r²SCAN+rVV10 predicts that hexagonal cesium yttrium bromide (CsYBr₃) in P6₃/mmc has a unit cell volume (10 atoms) of 345.9 Å³.
DFT (LDA) gives Pt a cell volume of 58.66 Å³ and a number of atoms in the cell of 4.
r²SCAN+U predicts that tetragonal rubidium potassium manganese fluoride (Rb₂KMnF₆) in I4/m has a unit cell volume of 345.4 Å³, a number of atoms in the cell of 20 and a volume per atom of 17.27 Å³.
DFT (r2SCAN) predicts that InGa4AlNAs5 in Cm has a cell volume of 512.9 Å³ and a number of atoms in the cell of 24.